Computed values

r²SCAN predicts that SnGeSi4 (P3m1, #156) has a unit cell volume of 136.5 Å³, a number of atoms in the cell of 6 and a volume per atom of 22.76 Å³.

r2SCAN+rVV10 predicts that Mn2SnS3 (P-3m1, #164) has a unit cell volume (6 atoms) of 116.1 Å³ and a volume per atom of 19.35 Å³.

PBE predicts that B11 TiAg (P4/nmm, #129) has a unit cell volume of 70.40 Å³ and a number of formula units Z of 2.

r²SCAN predicts that AgMg3O4 (Pm-3m) has a unit cell volume of 81.92 Å³, a number of formula units Z of 1 and a volume per atom of 10.24 Å³.

r2SCAN-L gives PbSn3Se4 (Cmmm, #65) a unit cell volume of 451.0 Å³ and a number of formula units Z of 2.

r²SCAN predicts that Rh5Cu (P4/mmm, #123) has a unit cell volume (6 atoms) of 80.43 Å³.

EAM (force field) predicts that Al2Cu (P-3m1) has a unit cell volume of 41.34 Å³ and a number of atoms in the cell of 3.

HSEsol predicts that Mg8AlTe6Se3 (P1, #1) has a unit cell volume of 1086 Å³ and a number of formula units Z of 2.

r²SCAN gives IrGe (Pnma, #62) a unit cell volume of 125.3 Å³ and a number of atoms in the cell of 8.

r2SCAN+rVV10 gives Pd4Ga3Si (R3, #146) a unit cell volume (hexagonal axes) of 345.6 Å³, a number of formula units Z of 3 and a volume per atom of 14.40 Å³.

r²SCAN gives CaHgO2 (R-3m, #166) a unit cell volume (hexagonal axes, Z = 3) of 207.0 Å³ and a volume per atom of 17.25 Å³.

PET-MAD-S 1.6 (machine-learned potential) gives SrNbNO2 (P4/mmm, #123) a unit cell volume of 66.07 Å³, a number of atoms in the cell of 5 and a volume per atom of 13.21 Å³.

vdW-DF3-opt2 predicts that La2CuAl3 (Cm, #8) has a unit cell volume of 267.6 Å³ and a number of atoms in the cell of 12.

r2SCAN+rVV10 predicts that PdNi4AlP (P4/mmm) has a unit cell volume of 82.48 Å³, a number of atoms in the cell of 7 and a volume per atom of 11.78 Å³.

r2SCAN+rVV10 gives GaIrSe3 (C2/m, #12) a unit cell volume (Z = 4) of 420.8 Å³.

PBEsol gives Cs3ClBr2 (P-3m1, #164) a unit cell volume (6 atoms) of 268.2 Å³.